Calculated properties

With DFT-r2SCAN, we obtain for Y2CH (space group P3m1) a conventional cell volume of 69.40 Å³ and a number of formula units Z of 1.

With DFT-PBEsol, we obtain for La2Tl (space group P63/mmc) a conventional cell volume of 186.0 Å³ and a number of atoms in the cell of 6.

With SevenNet-0 (machine-learned potential), we obtain for Ti4TaV3N4 (space group I4mm) a conventional cell volume of 278.4 Å³ and a number of atoms in the cell of 24.

Calculations on LaPd (space group Cmcm) with PET-OMat-S (machine-learned potential) yield a conventional cell volume (8 atoms) of 206.9 Å³.